When SnHfO3 (R3m) is calculated with r2SCAN meta-GGA (remark: doubtful: two programs disagree under PBEsol), the direction-averaged CLTE at room temperature is 2.831 10⁻⁶/K.
We ran r2SCAN meta-GGA on PtTe$_2$ (Pa$\bar{3}$, no. 205) (remark: doubtful: the k-mesh, or the interpolation on it, may be too coarse) and found that its direction-averaged CLTE at room temperature is 12.27 10⁻⁶/K and its overall Grueneisen parameter (T = 300 K) is 2.172. When PtTe2 (Cd(OH)2 type, P-3m1) is measured, the linear thermal expansion coefficient is 5.8 10⁻⁶/K (powder, along a, 293 to 1143 K, high-temperature X-ray diffraction).